DFT results

Calculations on YP5 (P21/m) with r2SCAN+SOC (remark: The undoped crystal's own electrons and holes change the coefficient by 10 μV/K or more up to 10¹⁹ per cm³ at 600 K and up to 10²⁰ at 900 K, and the second set's often at heavier doping and lower temperature too. Those values, of which some even have their sign reversed, hang on the gap, and on giving electrons and holes the same relaxation time. r2SCAN usually makes a gap too narrow. HSE06 gives these bands a gap of 0.70 eV) yield an electrical conductivity divided by relaxation time (undoped, third-best conducting axis, 600 K) of 0.11 ×10¹⁸ per Ω m s and an electrical conductivity divided by relaxation time (undoped, third-best conducting axis, 900 K) of 0.63 ×10¹⁸ per Ω m s.
Calculations on Hf2Se6Zr (C2/m) with r2SCAN+SOC (remark: The undoped crystal's own electrons and holes change the coefficient by 10 μV/K or more up to 10¹⁸ per cm³ at 600 K and up to 10¹⁹ at 900 K, and the second set's often at heavier doping and lower temperature too. Those values hang on the gap, and on giving electrons and holes the same relaxation time. r2SCAN usually makes a gap too narrow. HSE06 gives these bands a gap of 0.77 eV) yield an intrinsic conductivity per unit relaxation time (σ/τ) at room temperature of 0.00032 ×10¹⁸ per Ω m s, an intrinsic conductivity per unit relaxation time (σ/τ) at T = 600 K of 0.086 ×10¹⁸ per Ω m s and an intrinsic conductivity per unit relaxation time (σ/τ) at T = 900 K of 0.73 ×10¹⁸ per Ω m s.
With HSE06+SOC, we obtain for Ag2GeMgSe4 (I-4) a σ_a/τ (undoped, 900 K) of 0.00040 ×10¹⁸ per Ω m s and a σ_c/τ (undoped, 900 K) of 0.00041 ×10¹⁸ per Ω m s.
With r2SCAN+SOC, we obtain for AgAl5Te8 (P-42m) (remark: The undoped crystal's own electrons and holes change the coefficient by 10 μV/K or more up to 10¹⁸ per cm³ at 900 K, and the second set's often at heavier doping and lower temperature too. Those values hang on the gap, and on giving electrons and holes the same relaxation time. r2SCAN usually makes a gap too narrow. HSE06 gives these bands a gap of 1.63 eV) a σ_a/τ (undoped, 900 K) of 0.0075 ×10¹⁸ per Ω m s and a σ_c/τ (undoped, 900 K) of 0.0024 ×10¹⁸ per Ω m s.